Calculated properties

compound; symmetry; system; theory; result
LaHg2; -; film, in (11-20) orientation,, t ≈ 8 Å, outermost Hg atoms replaced with Ga; DFT (PBEsol); "mean nearest-neighbour distance 2.998 Å; z_max − z_min of the atomic positions 4.929 Å; minimum distance d_min from a substitution site to any atom in the rest of the slab 2.834 Å"
LaSc2H3At6; Cm, no. 8; using the LaSc2F3At6 cell parameters; r2SCAN+D3(BJ); "mean nearest-neighbour distance 2.656 Å; mean distance between the hydrogen site and the 3 closest atoms 2.356 Å"
WCo5; Cmmm, no. 65; using the MnCo5 cell parameters; DFT (PBEsol); "mean nearest-neighbour distance 2.417 Å; mean distance between the tungsten site and the 12 closest atoms 2.479 Å"
LaAgO3; Ama2, no. 40; using the LaCuO3 cell parameters; HSE06 hybrid DFT; "mean nearest-neighbour distance 2.026 Å; mean distance between the silver site and the 4 closest atoms 1.945 Å"
Mg2ZnIn; Cmmm, no. 65; using the Mg2AuIn cell parameters; r2SCAN meta-GGA; "mean nearest-neighbour distance 2.964 Å; mean distance between the zinc site and the 14 closest atoms 3.157 Å"
CaAuGa; C2/m; (110) surface, 7.8 Å film; r2SCAN meta-GGA; "mean nearest-neighbour distance 2.702 Å; z_max − z_min of the slab's atomic positions 6.586 Å; shortest interatomic distance 2.518 Å"
Cd7S2Se2Te3; R3m, no. 160; using the Hg7S2Se2Te3 cell parameters; r2SCAN meta-GGA; "mean nearest-neighbour distance 2.675 Å; mean distance between the cadmium site and the 4 closest atoms 2.728 Å"
Ag2Cu7(110); Immm, no. 71; thickness t = 6.3 Å; r2SCAN meta-GGA; "mean nearest-neighbour distance 2.495 Å; z_max − z_min of the slab's atomic positions 4.363 Å; shortest interatomic distance 2.425 Å"